D03 Fe$_{3}$Co
functional: PET-OMat-S (machine-learned potential)
unit cell volume: 183.6 Å³
number of atoms in the cell: 16

HfMo$_{5}$ (Cmmm)
functional: SevenNet-l3i5 (machine-learned potential)
unit cell volume (Z = 2): 198.9 Å³

CMoN3Ti3 (R3m, No. 160)
functional: PET-MAD-S 1.6 (machine-learned potential)
unit cell volume (hexagonal axes, Z = 3): 235.3 Å³
volume per atom: 9.806 Å³

Mn$_{2}$Ni$_{5}$Ge (Pbam)
functional: DFT-r2SCAN
unit cell volume (16 atoms): 186.1 Å³

Bi3CsZn4 (P4/mmm, No. 123)
functional: r2SCAN+SOC
unit cell volume: 240.2 Å³
number of formula units Z: 1

Rh$_{9}$Ir$_{2}$Pt (P4/mmm)
functional: DFT-r2SCAN
unit cell volume: 167.0 Å³
number of atoms in the cell: 12

BiScTe$_{3}$ (R3m)
functional: PET-OMat-S+D3(BJ) (machine-learned potential)
unit cell volume (hexagonal axes): 449.9 Å³
number of formula units Z: 3

LiSr$_{2}$AuO$_{4}$ (P4/mmm)
functional: DFT-HSE06
unit cell volume: 111.0 Å³
number of atoms in the cell: 8

aluminum orthoborate (P2$_{1}$/c)
functional: DFT-r2SCAN
unit cell volume (40 atoms): 308.8 Å³

YIr2BeB (F222)
functional: DFT-PBE
unit cell volume (40 atoms): 617.2 Å³

Ti2MnH6 (Fm-3m)
functional: DFT-r2SCAN
unit cell volume: 240.8 Å³
number of formula units Z: 4

Al2LuO6Y (P-3m1, No. 164)
functional: DFT-r2SCAN
unit cell volume (10 atoms): 115.4 Å³

NaMn$_{4}$AgO$_{8}$ (Pc)
functional: PBE+U
unit cell volume (Z = 2): 362.3 Å³

Cd$_{2}$YBiO$_{6}$ (R3)
functional: DFT-PBEsol
unit cell volume (hexagonal axes, Z = 3): 414.1 Å³

Y$_{3}$Mg$_{3}$Pt$_{2}$Cu (P$\bar{6}$2m)
functional: DFT-r2SCAN
unit cell volume: 190.5 Å³
number of formula units Z: 1

Sr$_{4}$As$_{2}$O (I4/mmm)
functional: r2SCAN+rVV10
unit cell volume (Z = 2): 379.5 Å³

Mn$_{3}$ScO$_{6}$ (P1)
functional: r2SCAN+U+rVV10
unit cell volume (10 atoms): 105.9 Å³

KLi2Bi (Pmmn)
functional: PBEsol+SOC
unit cell volume: 227.8 Å³
number of atoms in the cell: 8
volume per atom: 28.48 Å³

Cd$_{4}$TeS$_{3}$ (P$\bar{4}$3m)
functional: Stillinger-Weber (force field)
unit cell volume: 215.7 Å³
number of formula units Z: 1

GeAs$_{2}$Te$_{4}$ (R$\bar{3}$m)
functional: r2SCAN+D4
unit cell volume (hexagonal axes): 580.4 Å³
number of formula units Z: 3
volume per atom: 27.64 Å³

cubic perovskite BTO
functional: DFT-PBEsol
unit cell volume: 63.19 Å³
number of atoms in the cell: 5

Cd$_{2}$ZnSe$_{3}$ (I$\bar{4}$m2)
functional: PET-OMat-S+D3(BJ) (machine-learned potential)
unit cell volume (12 atoms): 318.8 Å³

GaAl2AsSb2 (P3m1)
functional: PET-OMat-S (machine-learned potential)
unit cell volume: 167.0 Å³
number of atoms in the cell: 6

ZnHgSSe (P3m1)
functional: Stillinger-Weber (force field)
unit cell volume: 96.04 Å³
number of formula units Z: 1
volume per atom: 24.01 Å³